First-principles data

Crystal; Symmetry; Theory; Remark; Result
hexagonal YC₂; P6/mmm, hexagonal; PET-OMAD-S (machine-learned potential); doubtful: it relaxed to a cell whose proportions differ from the given one's by over 8%; softest optical mode frequency at q = 0 (negative if unstable) 305.2 cm-1
monoclinic Li₄BN₂(N₃); P2/m, monoclinic; r²SCAN; -; "density ρ 1.62 g/cm3; decomposition energy ΔEd (compound minus competing phases) 63 meV per atom; E_coh per atom 4.24 eV/atom"